First-principles data

[r²SCAN+rVV10] Ni4AgZn4Al [P4/m]: volume of the unit cell (10 atoms) = 122.3 Å³, volume per atom = 12.23 Å³